Simulation summary

compound & space group & theory & result \\
\hline
orthorhombic HfTiSi$_{2}$ & Pmn2$_{1}$, orthorhombic & r2SCAN & density of states at the Fermi level with spin-orbit coupling 0.22 per eV per atom; cohesive energy per atom with spin-orbit coupling (SOC) 5.81 eV/atom \\
tetragonal YAu$_{2}$Si$_{2}$ & I4/mmm, tetragonal & r2SCAN & density of states at the Fermi level with spin-orbit coupling 0.23 per eV per atom \\